Calculations on Sr2IrO5 (space group Pnma) with r2SCAN yield a formation energy relative to the convex hull of 2 meV atom⁻¹, an atomization energy per atom of 5.18 eV atom⁻¹, a theoretical density of 6.87 g/cm^3 and a spin-orbit-corrected formation energy per atom of -2.075 eV atom⁻¹. Calculations on CsU2P3O12 (space group P21/c, No. 14) with r2SCAN+U yield a formation energy relative to the convex hull of 0.0 meV atom⁻¹ and a theoretical density of 4.86 g/cm^3.